Calculated properties

We ran r2SCAN, intrinsic part, bands filled at 300 K on Zr4C3O (space group C2/m) and found that its spin Hall conductivity in r2SCAN with the spin along its own flow is 42 ħ/e S/cm and its spin Hall conductivity in r2SCAN is -42 ħ/e S/cm.